Fe2Co3Ni4 (C2/m) by MEAM (force field) (remark: doubtful: it relaxed to a cell whose proportions differ from the given one's by over 8%) => volume of the conventional unit cell 202.3 Å³, number of atoms in the cell 18
In2ZrBr6 (P21/c, #14) by r²SCAN+rVV10 => volume of the conventional unit cell 574.0 Å³, number of atoms in the cell 18, volume per atom 31.89 Å³
Ca2PbS3 (P-3m1, #164) by PET-MAD-S 1.6 (machine-learned potential) => volume of the conventional unit cell 146.9 Å³, number of formula units Z 1
MgZnNa4Si2Se8 (Amm2) by SevenNet-l3i5+D3(BJ) (machine-learned potential) => volume of the conventional unit cell 841.8 Å³, number of formula units Z 2